DFT results

## CuCoSnSe4 (space group Imma), +3% biaxial strain in the (001) plane
GGA-PBEsol results
volume: 20.9 Å³ per atom

## Pt1 Zn3 (space group I4/mmm)
PET-OMAD-S (machine-learned potential) results
volume: 13.7 Å³ per atom

## ordered BaS0.5Te0.5 (space group P4/mmm)
GGA-PBEsol results
volume: 37.4 Å³ per atom

## Cl1 K1 O3 Pu1 (space group P21/m)
r2SCAN meta-GGA results
volume: 20.1 Å³ per atom

## Ir1 Pt1 Sn4 (space group P4/mmm), under biaxial strain of -1.6% in the (001) plane
PET-OMat-S (machine-learned potential) results
volume: 22.4 Å³ per atom

## S2 Se2 Sn1 Ti1 (space group P-3m1)
rVV10 results
volume: 23.4 Å³ per atom

## Mg1 O3 Zn2 (space group I-4m2), under biaxial strain of +1% in the (001) plane
MS1 results
volume: 12.1 Å³ per atom

## MgFe4Rh5 (space group P4/mmm)
r2SCAN meta-GGA results
volume: 13.7 Å³ per atom

## Au1 Ga1 Se2 (space group Cc)
r2SCAN+rVV10 results
volume: 23.8 Å³ per atom

## Ir3 Pd1 Sc4 (space group P4/mmm)
r2SCAN meta-GGA results
volume: 16.9 Å³ per atom

## CoPt2Ni (space group Pmm2)
PET-OMat-S (machine-learned potential) results
volume: 13.5 Å³ per atom

## Ge1 Mo1 Nb1 Si3 (space group P4mm)
r2SCAN meta-GGA results
volume: 14.4 Å³ per atom